DFT results

Crystal & Symmetry & Theory & Remark & Total spin moment [μB/formula unit] \\
\hline
monoclinic AgMo₂SbO₈ & C2/m, monoclinic & r2SCAN+rVV10 & - & 0.00 \\
hexagonal Sr₄Fe₃F₁₄ & P-62m, hexagonal & r2SCAN & another spin order may be lower & 11.99 \\
monoclinic Cs₂AgNbTe₄ & C2, monoclinic & r2SCAN+rVV10 & - & 0.00 \\
Na2MnF4 & Fmmm & HSE06 & - & 0.00 \\
Cs4Co2Al2O9 & P-3 & r2SCAN+U & - & 0.00 \\
orthorhombic CuCrSnSe₄ & Imma, orthorhombic & PBEsol & other calculations of this phase find no net moment & 2.93 \\
CrMnSb2O8 & Cmmm & HSEsol & other calculations of this phase find no net moment & 7.00 \\
triclinic SrCu₂AsF₈ & P-1, triclinic & PBEsol & another spin order may be lower & 1.00 \\
monoclinic FeC₂N₂SeS & Cm, monoclinic & r2SCAN & not the ground state & 4.00 \\
orthorhombic Bi₂Cr₂Al₂O₉ & Pbam, orthorhombic & PBE+U & - & 0.00 \\
trigonal NaLaMg₄Zn₁₂N₁₂ & P312, trigonal & r2SCANh & - & 0.00 \\
Tl2Ni(PO4)(OH) & P21 & r2SCAN & the magnetic order is undecided & 2.0 \\
Ni2CuZn & I-4m2 & r2SCAN & - & 0.00 \\
hexagonal calcium oxide (CaO) & P6₃/mmc, hexagonal & r2SCAN & - & 0.00 \\
tetragonal zinc cyanamide (ZnCN₂) & I-42d, tetragonal & PBE0 & - & 0.00 \\
TaSiS & P4/nmm & r2SCAN & - & 0.00 \\